Q: What does r²SCAN give for BaSrBiScO6 (F-43m)?
A: The total magnetic moment per formula unit is 0.00 μB.

Q: What does r²SCAN give for Gd₂ZrO₅ (gadolinium zirconium oxide) (P2₁/c) (remark: the magnetic order is undecided)?
A: The total magnetic moment per formula unit is 0.00 μB.

Q: What does r²SCAN+U give for Cr(PO₄)(OH) (P1̄)?
A: The total magnetic moment per formula unit is 2.0 μB.

Task: estimate the r²SCAN result for Ti₃GaC (titanium gallium carbide) (Pmmn).
Answer: total magnetic moment per formula unit 0.00 μB